## platinous iodide (Pnnm), temperature: 900, bands: hse06, carriers: electrons, doping: 19
AMSET without the carriers' screening of phonons (r²SCAN's bands fitted to HSE06's, with spin-orbit coupling) results
polar optical phonon scattering rate of electrons in the pure crystal at 900 K: 167.8 per ps
Seebeck coefficient calculated with AMSET at 900 K and an electron concentration of 10¹⁹ cm⁻³: -631 uV/K